{"compound": "cubic Co4ZrMg", "space_group": "F-43m", "method": "DFT-PBE", "net magnetic moment [μB per formula unit]": 3.62}
{"compound": "TlCd4AsSe4", "space_group": "Imm2", "method": "r2SCAN+rVV10", "net magnetic moment [μB per formula unit]": 0.00}
{"compound": "monoclinic V2NaO4", "space_group": "P2/c", "method": "r2SCAN+rVV10", "remark": "the magnetic order is undecided", "net magnetic moment [μB per formula unit]": 3.00}
{"compound": "rhombohedral Pd2Co7S8", "space_group": "R3m", "method": "DFT-r2SCAN", "net magnetic moment [μB per formula unit]": 0.22}
{"compound": "hexagonal Mo12ScKS26", "space_group": "P-6", "method": "DFT-r2SCAN", "net magnetic moment [μB per formula unit]": 0.00}
{"compound": "orthorhombic CdSr2P2", "space_group": "Cmc2_1", "method": "HSEsol", "net magnetic moment [μB per formula unit]": 0.00}
{"compound": "tetragonal SnMnGe", "space_group": "I4mm", "method": "DFT-r2SCAN", "remark": "another spin order may be lower", "net magnetic moment [μB per formula unit]": 3.07}
{"compound": "monoclinic CuMnC2O6", "space_group": "C2/m", "method": "r2SCAN+U", "net magnetic moment [μB per formula unit]": 4.0}
{"compound": "rhombohedral HgNi3CsS2", "space_group": "R-3m", "method": "DFT-r2SCAN", "net magnetic moment [μB per formula unit]": 0.00}
{"compound": "Pd4In3", "space_group": "R-3", "method": "DFT-r2SCAN", "net magnetic moment [μB per formula unit]": 0.00}
{"compound": "hexagonal NiHf6Sb2", "space_group": "P-62m", "method": "DFT-PBEsol", "net magnetic moment [μB per formula unit]": 0.00}
{"compound": "monoclinic PuRb2F7", "space_group": "C2/c", "method": "DFT-r2SCAN", "net magnetic moment [μB per formula unit]": 3.0}
{"compound": "rhombohedral PbCo3MnSi3", "space_group": "R3", "method": "DFT-r2SCAN", "remark": "another spin order may be lower", "net magnetic moment [μB per formula unit]": 2.42}
{"compound": "orthorhombic HfPd2O5", "space_group": "Pnma", "method": "DFT-r2SCAN", "net magnetic moment [μB per formula unit]": 0.00}
{"compound": "Cu2Sb-type AlMnGe", "method": "DFT-PBEsol", "net magnetic moment [μB per formula unit]": 1.82}
{"compound": "VCo5Ga6", "space_group": "Immm", "method": "DFT-r2SCAN", "remark": "another spin order may be lower", "net magnetic moment [μB per formula unit]": 4.65}
{"compound": "rhombohedral AlMgNaF6", "space_group": "R3", "method": "DFT-r2SCAN", "net magnetic moment [μB per formula unit]": 0.00}
{"compound": "tetragonal SnMgCu2Te4", "space_group": "I-4", "method": "DFT-r2SCAN", "net magnetic moment [μB per formula unit]": 0.00}
{"compound": "orthorhombic Pd6Ge2Te", "space_group": "Pnma", "method": "r2SCAN+rVV10", "net magnetic moment [μB per formula unit]": 0.00}
{"compound": "monoclinic TiAl2Te5", "space_group": "P2_1/m", "method": "r2SCAN+rVV10", "remark": "the magnetic order is undecided", "net magnetic moment [μB per formula unit]": 0.2}
{"compound": "triclinic Cs2Al2O9As2", "space_group": "P-1", "method": "DFT-HSE06", "net magnetic moment [μB per formula unit]": 0.00}
{"compound": "tetragonal FeMn2CSn", "space_group": "P4/mmm", "method": "DFT-PBEsol", "remark": "another spin order may be lower", "net magnetic moment [μB per formula unit]": 2.86}
{"compound": "rhombohedral SnFe3Si", "space_group": "R-3m", "method": "DFT-r2SCAN", "net magnetic moment [μB per formula unit]": 6.53}
{"compound": "triclinic CoCu3Cs2F12", "space_group": "P1", "method": "r2SCAN+U", "net magnetic moment [μB per formula unit]": 0.00}
{"compound": "trigonal InRu3V2", "space_group": "P-3m1", "method": "DFT-r2SCAN", "net magnetic moment [μB per formula unit]": 0.99}
{"compound": "hexagonal InNi3", "space_group": "P6_3/mmc", "method": "AM05", "net magnetic moment [μB per formula unit]": 0.45}
{"compound": "La2SnO2S3", "space_group": "Pnma", "method": "r2SCAN+rVV10", "net magnetic moment [μB per formula unit]": 0.00}
{"compound": "orthorhombic FeB", "space_group": "Cmcm", "method": "DFT-PBE", "net magnetic moment [μB per formula unit]": 1.17}
{"compound": "orthorhombic Co3Mn2CrB3", "space_group": "Pmma", "method": "DFT-r2SCAN", "net magnetic moment [μB per formula unit]": 10.59}
{"compound": "monoclinic Ta2TiScO8", "space_group": "P2", "method": "mBEEF", "remark": "another spin order may be lower", "net magnetic moment [μB per formula unit]": 1.00}
{"compound": "monoclinic RhBO3", "space_group": "P2_1/m", "method": "DFT-r2SCAN", "net magnetic moment [μB per formula unit]": 0.00}
{"compound": "orthorhombic GaCs2H3", "space_group": "Cmcm", "method": "HSEsol", "net magnetic moment [μB per formula unit]": 0.00}